When CaIn2SnTe4 in P2/m, No. 10 is calculated with r2SCAN+rVV10, the energy of formation is -0.68 eV per atom.
When HfTiN in Cmmm, No. 65 is calculated with r²SCAN, the reflectance (450 nm) is 46 %, the reflectance (550 nm) is 46 %, the reflectance (633 nm) is 47 % and the reflectance (650 nm) is 47 %.
When MgMn2SnO6 in R3 (transition: Curie) is calculated with HSE06 fit to orders, the mean-field Curie temperature by the fit to orders in HSE06 is 149 K, the Curie-Weiss temperature by the fit to orders in HSE06 is 132 K, the magnon bandwidth by the fit to orders in HSE06 is 41 meV and the spin-wave stiffness by the fit to orders in HSE06 is 45 meV Å².
We ran r2SCAN+U and HSE06 on Sr4FeNbO8 in Cmmm, No. 65 and found that its highest polar longitudinal frequency is 756 cm-1.
When CrPSe3S in C2/m is calculated with r2SCAN+rVV10 (remark: without LO-TO splitting), the top optical phonon is 464 cm⁻¹.
When La2MgIr4Ga3 in P-4m2, No. 115 is calculated with r²SCAN, the mean interband ε2 from 800 to 2500 nm is 28.
We ran r²SCAN on cubic CsFeO2 (remark: not the ground state) and found that its net moment is 1.25 μB per atom.
When La2MgIr2Al in Ibam, No. 72 is calculated with r²SCAN, the nearest neighbours (Ir–Al) is 2.62 Å, the nearest neighbours (Mg–Ir) is 2.75 Å and the nearest neighbours (La–Ir) is 2.97 Å.
We ran optB86b-vdW on Ca2La4Sn2ON in I4/mmm, No. 139 (remark: doubtful: it includes the strain energy of another functional's geometry) and found that its energy of formation is -1.39 eV per atom.
We ran r2SCAN+U on TlSrCeCl6 in P-31c, No. 163 and found that its net moment is 0.11 μB per atom.
We ran HSE06 on NiTe in Cmcm (on the lattice of PtTe) and found that its computed band gap is 0.00 eV.
We ran r2SCAN+rVV10 on NbP(001) [I41md] on FePd(001) [P4/mmm], fit 2 and found that its shortest distance across is 2.35 Å.
We ran r2SCAN+rVV10 on Ba4Sb2O in P21/m, No. 11 and found that its elastic constant (C46) is -2.9 GPa.
We ran r2SCAN+rVV10 on SrYAgTe3 in P21/m, No. 11 and found that its field gradient Vzz (Ag) is 1.63 ×10²¹ V/m², its field gradient's asymmetry (Ag) is 0.23, its field gradient Vzz (Sr) is -2.21 ×10²¹ V/m², its field gradient's asymmetry (Sr) is 0.36, its quadrupole coupling size (Sr) is 16.3 MHz and its highest NQR line (Sr) is 2.69 MHz.
When Ba2CuO2Cl in R-3m is calculated with r²SCAN, the nearest neighbours (Cu–O) is 1.79 Å, the nearest neighbours (Ba–O) is 2.57 Å and the nearest neighbours (Ba–Cl) is 3.34 Å.
When Ta2N(11-2-1) [P-31m] on PbS(110) [Fm-3m] is calculated with r2SCAN+rVV10, the shortest distance across is 2.44 Å.
We ran r²SCAN on SrScGa in P4/nmm, No. 129 and found that its mean Bader charge (Sr) is 1.25 e, its mean Bader charge (Sc) is 1.38 e and its mean Bader charge (Ga) is -2.63 e.
We ran HSE06 on Be substituting for In at the Au(001)/InP(001) interface (areal density 1.43 × 10¹⁴ cm⁻²) (remark: an idealized interface; the same calculation in r2SCAN failed its lab check on Si and Ge) and found that its electron barrier is 0.97 eV and its hole barrier is 0.38 eV.
When Sc2TiBiO6 in R3, No. 146 is calculated with MACE-MPA-0 (machine-learned potential), the elastic constant C44 is 49.37 GPa, the Poisson's ratio (Hill average) is 0.339, the longitudinal speed of sound in a polycrystal is 5.923 km/s, the transverse speed of sound in a polycrystal is 2.925 km/s and the elastic Debye temperature is 418.5 K.
We ran HSE06 on ordered CuTe0.5S0.5 in Pca21, No. 29 and found that its computed least direct gap is 0.81 eV.
We ran r2SCAN+rVV10 on InSnCl3 in R3c, No. 161 and found that its mean electron mass is 0.91 electron masses.
When Sr2Bi2O5 in Pnma is calculated with PBE, the volume is 19.7 Å³ per atom.
When RbCaScBr6 in P-31c is calculated with r2SCAN+rVV10 shifted to the HSE06 gap, the onset of direct absorption at 1 per μm is 4.92 eV, the computed onset above band gap is 0.00 eV, the onset of direct absorption at 10 per μm is 4.96 eV, the direct absorption at 589 nm is 0.00 per μm and the efficiency of an ideal solar cell 0.5 μm thick by direct absorption is 0.0 %.
We ran r2SCAN+rVV10 on Ba2CuTe2F2 in P-4m2, No. 115 (remark: metallic, and in good metals electrons carry most of the heat) and found that its bulk over shear modulus is 2.04, its longitudinal sound speed is 3.68 km/s, its transverse sound speed is 2.01 km/s, its mean sound speed is 2.24 km/s, its Debye temperature is 228 K and its minimum lattice thermal conductivity is 0.50 W/(m K).
When CaPtSn in P-62m, No. 189 is calculated with r²SCAN, the absorption of a small sphere in water (400 to 700 nm) is 19 μm²/μm³ and the absorption of a small sphere in water (700 to 1350 nm) is 5.6 μm²/μm³.
We ran r2SCAN+U on CoHfF6 in R-3 and found that its volume is 14.8 Å³ per atom.
When LaAgSi2 in Cmcm, No. 63 is calculated with r²SCAN, the interband ε2 (0.5 eV) is 46, the interband ε2 (0.75 eV) is 40, the interband ε2 (1 eV) is 31, the interband ε2 (1.25 eV) is 21, the interband ε2 (1.5 eV) is 22 and the interband ε2 (2 eV) is 17.
When CaPt4Ge2 in P42/mnm, No. 136 is calculated with r²SCAN (remark: metallic, and in good metals electrons carry most of the heat), the bulk over shear modulus is 3.72, the longitudinal sound speed is 4.14 km/s, the transverse sound speed is 1.84 km/s, the mean sound speed is 2.08 km/s, the Debye temperature is 239 K and the minimum lattice thermal conductivity is 0.65 W/(m K).
We ran r2SCAN+rVV10 on CsSmMnSe3 in Cmcm, No. 63 (absolute temperature 300 K) and found that its cubic forces at classical thermal displacements percent of harmonic is 21, its four phonon percent of heat carrying phonons scattering is 14 and its tunnelling percent of conductivity is 5.
When LaAsTe(001) [Pnma] on CaS(100) [Fm-3m] is calculated with r2SCAN+rVV10, the work of separation is 0.802 J/m², the shortest distance across is 2.97 Å and the interface dipole is 0.732 eV.
When CsP3O8 in P-3, No. 147 is calculated with r²SCAN, the mean Bader basin volume (Cs) is 36.9 Å³, the mean Bader basin volume (P) is 2.7 Å³ and the mean Bader basin volume (O) is 14.5 Å³.
We ran r²SCAN on Sr2PtAg in Amm2 and found that its states at the Fermi level per eV per atom of its element (Sr 4d) is 0.40, its states at the Fermi level per eV per atom of its element (Pt 5d) is 0.13 and its states at the Fermi level per eV per atom of its element (Ag 4d) is 0.020.